Calculated properties

r2SCAN + spin-orbit coupling gives electron transport in monoclinic ordered CuGa0.5Al0.5SeS in C2 a maximum PF/τ at 300 K of 2.3 ×10¹⁰ W/(m K² s), a maximum PF/τ at 600 K of 8.7 ×10¹⁰ W/(m K² s) and a maximum PF/τ at 900 K of 19 ×10¹⁰ W/(m K² s). r²SCAN gives orthorhombic NiPt6Al in Fmmm (remark: metallic, and in good metals electrons carry most of the heat) a bulk/shear modulus ratio of 4.10, a speed of longitudinal sound waves of 4.25 km/s, a shear-wave speed c_s of 1.82 km/s, an average sound speed v_avg of 2.06 km/s, a Debye temperature (Θ_D) of 251 K and a minimum lattice thermal conductivity κ_min of 0.74 W/mK. PET-OMAD-S (machine-learned potential) predicts that Hf2Ti2N in Cmmm has an E_form of -0.81 eV per atom. HSE03 gives Sr2AlAsO6 in Fm-3m (+1% uniaxial strain along [111]) a calculated E_g of 2.89 eV. HSE predicts that rhombohedral FrUF6 in R-3 has a calculated min. direct gap of 4.34 eV. r²SCAN predicts that a neutral vacancy on the Ru sublattice in rhombohedral SrRu2O8 in R-3 (μ_Ru at the Ru-rich limit) has an E_f (unrelaxed) of 12.42 eV and a ΔM_tot of -4 μ_B. r2SCAN+D4 gives orthorhombic ordered Ga0.5Al0.5BAs2 in Imm2 (remark: doubtful: it includes the strain energy of another functional's geometry) a total-energy difference E − E(ordered Amm2) of 31.24 meV per atom. r2SCAN+D3(BJ) predicts that tetragonal ordered TiTaTe0.25Se0.75 in I4mm has a DOS within ~0.4 eV of E_F of 0.575 states/eV per atom, an arithmetic mean of the Voigt and Reuss shear moduli of 47.65 GPa, an E_VRH of 116.9 GPa, an elastic tensor component C13 of 27.73 GPa, an elastic tensor component C33 of 63.62 GPa and an elastic tensor component C44 of 29.99 GPa. r²SCAN gives rhombohedral Ba2CaB6O12 in R-3c a pressure coefficient of the band gap dE_g/dP of 93.7 meV/GPa, a calculated change in band gap per unit volumetric strain of -4.54 eV, a calculated hydrostatic deformation potential of the lowest direct gap (dE/d ln V) of -4.73 eV and an incompressibility K of 48.4 GPa. r²SCAN gives trigonal Ti4Al2CN in P-3m1 an electron occupation of the 3d subshell per titanium atom of 2.8, an occupied Ti 3d band centre relative to E_F of -2.33 eV, an electron occupation of the 3p subshell per aluminum atom of 2.4, an occupied Al 3p band centre relative to E_F of -2.73 eV, an electron occupation of the 2p subshell per carbon atom of 3.3 and an occupied C 2p band centre relative to E_F of -3.44 eV. r²SCAN gives monoclinic ScAuSb2 in Cm an interband contribution to ε_2 at 0.5 eV of 60, an interband contribution to ε_2 at 0.75 eV of 43, an interband contribution to ε_2 at 1 eV of 33, an interband contribution to ε_2 at 1.25 eV of 30, an interband contribution to ε_2 at 1.5 eV of 27 and an interband contribution to ε_2 at 2 eV of 20. r2SCAN+rVV10 shifted to the HSE06 gap gives trigonal U2H2BrCl3 in P3m1 a calculated absorption edge offset above E_g of 0.01 eV, a threshold energy for direct absorption of 10 per micrometer of 2.92 eV, a direct absorption coefficient at 589 nm of 0.00 per μm and a maximum theoretical PV efficiency for a 0.5-micrometer-thick absorber (direct absorption only) of 14.6 %. r2SCAN+rVV10 gives glassy 56.8HfO2–23.5Al2O3–19.8SiO2 (mol%) (remark: a learned potential made the glass) a mass density (ρ) of 6.31 g/cc. HSE predicts that triclinic Cu2Mg(PO4)2 in P1 has a high-frequency relative permittivity of 3.04, a refractive index n of 1.74, a birefringence magnitude of 0.109, an optical reflectivity at photon energies below E_g of 0.074 and an electronic polarizability α_e of 13.8 Å³ per formula unit. r²SCAN gives trigonal AuGeNbO5 in P-3 a calculated density of 7.67 g/cc, an energy relative to competing phases of 92 meV per atom and a cohesive energy of 5.36 eV per atom. r2SCAN+rVV10 predicts that P4/mmm MnAl(001) deposited on P6_3/mmc MgMoN2(10-12) (remark: this method failed a lab check: work of separation) has a separation work of 3.23 J/m2.